First-principles data

crystal, symmetry, functional, remark, result
Y₂HfTa₂Ge₄, "P2₁/c, no. 14", DFT (r2SCAN), -, volume of the unit cell (Z = 2) 344.9 Å³
Mn3Zn2Tl, P4/mmm, PET-OMat-S (machine-learned potential), -, volume of the unit cell 95.01 Å³; number of formula units Z 1; volume per atom 15.83 Å³
NiV₃S₆, "P1̄, no. 2", DFT (r2SCAN), -, volume of the unit cell 166.8 Å³; number of atoms in the cell 10
Pa₂MoO₆, "I4/mmm, no. 139", DFT (r2SCAN), -, volume of the unit cell 219.4 Å³; number of atoms in the cell 18
strontium metaplumbate, "Pm3̄m, no. 221", DFT (r2SCAN), -, volume of the unit cell (Z = 1) 76.09 Å³
SrMg₂Pd, "Cmcm, no. 63", DFT (r2SCAN), -, volume of the unit cell (Z = 4) 404.8 Å³
PdSnBiSb, "Pm, no. 6", MACE-MPA-0 (machine-learned potential), doubtful: it relaxed to a cell whose proportions differ from the given one's by over 8%, volume of the unit cell (Z = 2) 260.2 Å³
zirconium trihydride, "Pm3̄n, no. 223", DFT (r2SCAN), -, volume of the unit cell 57.12 Å³; number of atoms in the cell 8; volume per atom 7.140 Å³
PtVSi, "F4̄3m, no. 216", DFT (PBEsol), -, volume of the unit cell 183.3 Å³; number of formula units Z 4
CuHg₂GaTe₄, "I4̄, no. 82", r²SCAN+D3(BJ)-ATM, -, volume of the unit cell (16 atoms) 490.6 Å³; volume per atom 30.66 Å³
BiSbSeTe₂, "C2/m, no. 12", PET-MAD-S 1.6+D3(BJ) (machine-learned potential), -, volume of the unit cell 634.5 Å³; number of atoms in the cell 20
TaMoCo₅Pt, "P1, no. 1", DFT (r2SCAN), doubtful, volume of the unit cell 297.4 Å³; number of formula units Z 3; volume per atom 12.39 Å³
InVF₃, "R3̄, no. 148", r²SCAN+U, -, "volume of the unit cell (hexagonal axes, 30 atoms) 528.0 Å³"
Ba₂HfTiO₆, "Pmm2, no. 25", DFT (PBEsol), -, volume of the unit cell 135.9 Å³; number of formula units Z 1; volume per atom 13.59 Å³
Co₂PI, "R3̄m, no. 166", MACE-MPA-0 (machine-learned potential), -, "volume of the unit cell (hexagonal axes, 12 atoms) 195.1 Å³; volume per atom 16.26 Å³"
AgCuPdO₂, "P2, no. 3", DFT (r2SCAN), -, volume of the unit cell (Z = 4) 265.8 Å³
SbNS, P21/c, r²SCAN+rVV10, -, volume of the unit cell (Z = 4) 364.8 Å³
C₁₃H₁₀ClNO, "P1̄, no. 2", r²SCAN+rVV10, -, volume of the unit cell (Z = 2) 503.9 Å³
Sn₃SSeTe, "P3m1, no. 156", WC, -, volume of the unit cell (6 atoms) 160.1 Å³
Al₃V₃N₈, "P6̄, no. 174", PET-OMat-S (machine-learned potential), -, volume of the unit cell 176.5 Å³; number of formula units Z 1
Pb₂HfTiO₆, "R3m, no. 160", MACE-MPA-0 (machine-learned potential), -, volume of the unit cell (hexagonal axes) 411.8 Å³; number of formula units Z 3
Ti₃Ni₂PdGe₃, "Amm2, no. 38", DFT (PBEsol), -, volume of the unit cell (Z = 2) 253.3 Å³; volume per atom 14.07 Å³
Cu₂Mg₈S₉, "P3̄1m, no. 162", r²SCAN+rVV10, -, volume of the unit cell 326.0 Å³; number of atoms in the cell 19; volume per atom 17.16 Å³
Ti2OSe2, P63/m, HSE06+D3, -, volume of the unit cell (30 atoms) 516.9 Å³
LiCaP₃O₉, "P1̄, no. 2", DFT (r2SCAN), -, volume of the unit cell (28 atoms) 331.8 Å³; volume per atom 11.85 Å³
CsRaSiO₃(OH), "P2₁, no. 4", DFT (r2SCAN), -, volume of the unit cell 276.5 Å³; number of atoms in the cell 16
ScCrN₂, "Fd3̄m, no. 227", r²SCAN+rVV10, -, volume of the unit cell 634.2 Å³; number of formula units Z 16
germanium, -, DFT (PBE), -, volume of the unit cell 191.1 Å³; number of atoms in the cell 8; volume per atom 23.89 Å³
SrMgAl, "P6̄2m, no. 189", DFT (r2SCAN), -, volume of the unit cell (Z = 3) 261.3 Å³
Cu₄C₄N₄Se₃S, "Cm, no. 8", DFT (PBEsol), -, volume of the unit cell 590.1 Å³; number of formula units Z 2; volume per atom 18.44 Å³
SnZr2CGe2, I-4m2, DFT (PBEsol), -, volume of the unit cell (Z = 2) 278.9 Å³; volume per atom 23.25 Å³
SrPdN, P63/mmc, DFT (r2SCAN), -, volume of the unit cell (Z = 2) 101.2 Å³; volume per atom 16.87 Å³